According to r²SCAN, a self-trapped hole polaron in zinc gallium oxide (space group Imma) has a self-trapping energy E<sub>ST</sub> of 0.33 eV, a height of the level above the top of the valence band of 1.03 eV, a distortion energy E<sub>dist</sub> of 0.70 eV and an activation energy for hopping of 0.07 eV.
At the r²SCAN level, a self-trapped hole polaron in hexagonal gallium sesquisulfide (space group P6<sub>1</sub>) shows a self-trapping energy E<sub>ST</sub> of 0.14 eV, a height of the level above the top of the valence band of 0.69 eV and a distortion energy E<sub>dist</sub> of 0.55 eV.
According to r²SCAN, a self-trapped electron in α-Bi2O3 (space group P21/c) has a self-trapping energy E<sub>ST</sub> of 0.09 eV, an E<sub>c</sub> − E<sub>t</sub> of 0.86 eV and a distortion energy E<sub>dist</sub> of 0.77 eV.
According to r2SCAN+rVV10, a self-trapped electron in C2H4CdN8O2 (space group P-1) (remark: the carrier may be free) has a self-trapping energy E<sub>ST</sub> of 0.60 eV, an E<sub>c</sub> − E<sub>t</sub> of 1.39 eV and a distortion energy E<sub>dist</sub> of 0.79 eV.
At the r²SCAN level, a self-trapped hole in Na2UF8 (space group I4/mmm) shows a self-trapping energy E<sub>ST</sub> of 1.49 eV, a height of the level above the top of the valence band of 3.61 eV and a distortion energy E<sub>dist</sub> of 2.12 eV.
At the r²SCAN level, a self-trapped hole polaron in Hf<sub>2</sub>BaO<sub>5</sub> (space group C2/m) shows a self-trapping energy E<sub>ST</sub> of 0.78 eV, a height of the level above the top of the valence band of 2.07 eV and a distortion energy E<sub>dist</sub> of 1.29 eV.
At the r2SCAN+rVV10 level, a self-trapped hole in Ag2GeTeS2 (space group Imm2) (remark: no self-trapped carrier was found) shows a self-trapping energy E<sub>ST</sub> of 0.00 eV.
According to r2SCAN+rVV10, a self-trapped hole polaron in C<sub>18</sub>H<sub>18</sub>Br<sub>2</sub>N<sub>2</sub> (space group P2<sub>1</sub>/c) has a self-trapping energy E<sub>ST</sub> of 0.47 eV, a height of the level above the top of the valence band of 1.49 eV and a distortion energy E<sub>dist</sub> of 1.02 eV.
According to r²SCAN, a self-trapped hole polaron in aragonite calcium carbonate has a self-trapping energy E<sub>ST</sub> of 0.82 eV, a height of the level above the top of the valence band of 2.12 eV, a distortion energy E<sub>dist</sub> of 1.30 eV and an activation energy for hopping of 0.17 eV.
At the r²SCAN level, a self-trapped hole polaron in orthorhombic barium carbonate (space group Pnma) shows a self-trapping energy E<sub>ST</sub> of 0.82 eV, a height of the level above the top of the valence band of 1.88 eV, a distortion energy E<sub>dist</sub> of 1.06 eV and an activation energy for hopping of 0.24 eV.
At the r²SCAN level, a self-trapped electron polaron in Tb<sub>3</sub>ONSe<sub>2</sub> (space group C2/m) (remark: no self-trapped carrier was found) shows a self-trapping energy E<sub>ST</sub> of 0.00 eV.
According to r²SCAN, a self-trapped hole in Ga2SiSe (space group I-42d) (remark: no self-trapped carrier was found) has a self-trapping energy E<sub>ST</sub> of 0.00 eV.
According to r²SCAN, a self-trapped electron in CdGeN2 (space group I-42d) (remark: no self-trapped carrier was found) has a self-trapping energy E<sub>ST</sub> of 0.00 eV.
According to r²SCAN, a self-trapped hole polaron in BiY<sub>3</sub>O<sub>7</sub> (space group P-1) has a self-trapping energy E<sub>ST</sub> of 0.78 eV, a height of the level above the top of the valence band of 1.93 eV and a distortion energy E<sub>dist</sub> of 1.15 eV.
At the r2SCAN+rVV10 level, a self-trapped electron in BaTeS3 (space group Pnma) shows a self-trapping energy E<sub>ST</sub> of 0.16 eV, an E<sub>c</sub> − E<sub>t</sub> of 1.08 eV and a distortion energy E<sub>dist</sub> of 0.92 eV.
At the r²SCAN level, a self-trapped electron in CdBeS2 (space group I-42d) (remark: no self-trapped carrier was found) shows a self-trapping energy E<sub>ST</sub> of 0.00 eV.
According to r²SCAN, a self-trapped hole in Ag2W2O7 (space group P-1) has a self-trapping energy E<sub>ST</sub> of 0.21 eV, a height of the level above the top of the valence band of 0.57 eV, a distortion energy E<sub>dist</sub> of 0.36 eV and an activation energy for hopping of 0.03 eV.
According to r²SCAN, a self-trapped electron polaron in BiAlNi<sub>2</sub>Ti<sub>2</sub> (space group I-42d) (remark: no self-trapped carrier was found) has a self-trapping energy E<sub>ST</sub> of 0.00 eV.
At the r²SCAN level, a self-trapped hole in AuAsOS (space group P21) (remark: no self-trapped carrier was found) shows a self-trapping energy E<sub>ST</sub> of 0.00 eV.
At the r²SCAN level, a self-trapped hole in NdOCl (space group P4/nmm) shows a self-trapping energy E<sub>ST</sub> of 0.55 eV, a height of the level above the top of the valence band of 1.41 eV and a distortion energy E<sub>dist</sub> of 0.86 eV.
At the r²SCAN level, a self-trapped hole in Ca2Mg2GeSi (space group P4mm) (remark: no self-trapped carrier was found) shows a self-trapping energy E<sub>ST</sub> of 0.00 eV.
According to r²SCAN, a self-trapped electron polaron in PbFCl-type NdSF (remark: no self-trapped carrier was found) has a self-trapping energy E<sub>ST</sub> of 0.00 eV.
At the r2SCAN+rVV10 level, a self-trapped hole in KTbS2 (space group R-3m) (remark: no self-trapped carrier was found) shows a self-trapping energy E<sub>ST</sub> of 0.00 eV.
According to r²SCAN, a self-trapped hole polaron in ilmenite-type zinc metagermanate has a self-trapping energy E<sub>ST</sub> of 0.40 eV, a height of the level above the top of the valence band of 1.21 eV, a distortion energy E<sub>dist</sub> of 0.81 eV and an activation energy for hopping of 0.06 eV.